Simulation summary

MgB2Si2 (Pnnm) by MACE-MPA-0 (machine-learned potential) → unit-cell volume 133.4 Å³, number of atoms in the cell 10